We ran DFT-r2SCAN on La₂ThRe₂N₆ in I4/mmm and found that its field gradient Vzz (La) is -6.03 ×10²¹ V/m², its field gradient's asymmetry (La) is 0.00, its quadrupole coupling size (La) is 30.0 MHz, its highest NQR line (La) is 6.43 MHz, its field gradient Vzz (Th) is 10.8 ×10²¹ V/m² and its field gradient's asymmetry (Th) is 0.00.
We ran r2SCAN+rVV10 on Ba₄TeSe₃ in Pmmm (at 300 K) and found that its lattice thermal conductivity is 4.7 W/(m K), its isotopically pure lattice thermal conductivity is 4.7 W/(m K), its lattice thermal conductivity in 100 nm grains is 3.1 W/(m K), its lattice thermal diffusivity is 4.4 mm²/s, its isochoric heat capacity is 1.07 MJ/(m³ K) and its heat capacity weighted anharmonic linewidth percent of frequency is 1.3.
We ran DFT-r2SCAN on HfZr₂Ni₄Bi₂Sb₂ in I4̄2m (at 300 K) and found that its lattice thermal conductivity is 6.0 W/(m K), its isotopically pure lattice thermal conductivity is 6.1 W/(m K), its lattice thermal conductivity in 100 nm grains is 3.3 W/(m K), its lattice thermal diffusivity is 3.2 mm²/s, its isochoric heat capacity is 1.90 MJ/(m³ K) and its heat capacity weighted anharmonic linewidth percent of frequency is 0.72.
We ran DFT-r2SCAN on Cs₂ZnH₄ in Pnma and found that its electron density of states mass is 1.3 m_e, its effective density of conduction states at 300 K is 3.7e+19 per cm³, its distance to the next conduction band is 0.00 eV, its hole mass is 3.4 m_e, its hole density of states mass is 5.1 m_e and its effective density of valence states at 300 K is 2.9e+20 per cm³.
We ran PET-MAD-S 1.6 (machine-learned potential) on BaScS₂F in P4/mmm and found that its lowest optical phonon at the zone centre (negative if imaginary) is 75.06 cm⁻¹, its mean lattice thermal conductivity at 300 K is 4.858 W/(m K), its lattice thermal conductivity across the c axis at 300 K is 4.587 W/(m K), its lattice thermal conductivity along the c axis at 300 K is 5.399 W/(m K) and its mean lattice thermal conductivity at 300 K with a single isotope of each element is 4.874 W/(m K).
When La2Ir3AuGa4 in P-4m2 is calculated with DFT-r2SCAN, the wavelength (dip in reflectance) is 580 nm and the reflectance (dip in reflectance) is 49 %.
We ran HSE06+BSE on AlB₄N₅ in Imm2 (at 3 GPa) and found that its refractive index at 589 nm with excitons is 2.152.
When B₆P₂AsSb₃ in P3m1 is calculated with DFT-PBEsol, the elastic constant C44 is 94.21 GPa, the Poisson's ratio (Hill average) is 0.181, the Vickers hardness (empirical estimate) is 15.23 GPa, the longitudinal speed of sound in a polycrystal is 7.034 km/s, the transverse speed of sound in a polycrystal is 4.389 km/s and the elastic Debye temperature is 584.0 K.
We ran r2SCAN+U+rVV10 on Ni(ClO4)2 in R-3 and found that its barrier to sliding is 5.98 meV/Å².
When holes in ThNI in P4/nmm is calculated with HSE06+SOC, the Seebeck coefficient at 900 K (doping 1e+18 per cm³) is 655 μV/K, the Seebeck coefficient at 900 K (doping 1e+19 per cm³) is 459 μV/K, the Seebeck coefficient at 900 K (doping 1e+20 per cm³) is 280 μV/K and the Seebeck coefficient at 900 K (doping 1e+21 per cm³) is 171 μV/K.
We ran r2SCAN+rVV10 on CsSrTaS₄ in P2₁/m and found that its energy above hull is 0.0 meV/atom, its cohesive energy is 5.04 eV/atom, its density is 4.06 g/cm³ and its formation energy with spin-orbit coupling is -1.698 eV/atom.
We ran r2SCAN with HSE06 band edges on the S_Zn defect in Cd₂ZnS₃ in Imm2 and found that its unpaired electrons (charge +2) is 0.00, its unpaired electrons (charge +1) is 1, its unpaired electrons (charge 0) is 0.00, its unpaired electrons (charge -1) is 1 and its unpaired electrons (charge -2) is 0.00.